Within PET-OMAD-S (machine-learned potential), Ga3In2S2 (R-3m) is found to have a bulk modulus B of 57 GPa.